DFT results

Formula  Space group  Case  Functional  Remark  Result  experiment
orthorhombic C8H6Br2I3S6  Cmcm, orthorhombic  -  r²SCAN+rVV10  -  energy above hull 207 meV/atom; cohesive energy 3.95 eV/atom; density 2.95 g/cm³; formation energy with spin-orbit coupling 0.106 eV/atom  -
trigonal NiCaNa  P-3m1, trigonal  -  r²SCAN  -  absorption of a small sphere in water (400 to 700 nm) 43 μm²/μm³; absorption of a small sphere in water (700 to 1350 nm) 9.6 μm²/μm³  -
trigonal ScBi2Ba3O9  P-3m1, trigonal  -  r²SCAN  -  nearest neighbours (Sc–O) 2.10 Å; nearest neighbours (Bi–O) 2.11 Å; nearest neighbours (Ba–O) 2.98 Å  -
orthorhombic Co6Ti5Zr  Cmmm, orthorhombic  -  r²SCAN  -  formation energy -0.37 eV per atom  -
rhombohedral ZnCuSe2  R3m, rhombohedral  -  r²SCAN  -  formation energy -0.49 eV per atom  -
Pd9ZnBi2  P4/mmm  -  DFT-LDA  -  density of states within about 0.4 eV of the Fermi level 0.465 states/eV per atom  -
β-TiAl2O5  -  point defect Si_Al  r²SCAN with HSE06 band edges  further charges may be stable  zero phonon line (hole capture at charge 0) 3.75 eV; relaxation energy (hole capture at charge 0) 0.86 eV; mean phonon energy (hole capture at charge 0) 93 meV; lower bound on the Huang Rhys factor (hole capture at charge 0) 9.2; classical barrier to nonradiative capture (hole capture at charge 0) 2.45 eV; emission peak if radiative (hole capture at charge 0) 2.90 eV  -
trigonal CuLiGeF6  P-31c, trigonal  -  r²SCAN  -  computed band gap 0.58 eV  -
tetragonal RuNbLa  P4/nmm, tetragonal  -  r²SCAN  -  volume 23.1 Å³ per atom  -
Sr4Cu3Ag  Pmm2  -  r²SCAN  -  interband ε2 (3 eV) 4.4; interband ε2 (5 eV) 1.8  -
α-PbO  P4/nmm, tetragonal  -  G0W0 from r²SCAN (with r²SCAN's spin-orbit coupling added)  -  computed least direct gap by G0W0 with spin-orbit coupling 3.34 eV; computed excess of the least direct gap over the band gap by G0W0 with spin-orbit coupling 1.16 eV  -
tetragonal SnInCu2La  P4/nmm, tetragonal  -  r²SCAN  -  volume 21.4 Å³ per atom  -
Pb5Si2C  P3m1  -  HISS  -  volume 27.2 Å³ per atom  -
PdRh2  I4/mmm  -  TM  -  computed band gap 0.00 eV  -
tetragonal TaCaO2N  I4/mcm, tetragonal  -  r²SCAN  -  shear modulus 131 GPa; Young's modulus 322 GPa; Poisson ratio 0.23; density 7.30 g/cm³; hydrostatic bulk modulus 196 GPa; universal anisotropy index 0.30  -
MgZn2-type Os2Pu  -  -  r²SCAN  -  shear modulus 44.0 GPa; Young's modulus 124 GPa; Poisson ratio 0.41; density 19.2 g/cm³; hydrostatic bulk modulus 219 GPa; universal anisotropy index 0.41  density = 19.2 g/cm³ (MgZn2 type, X-ray)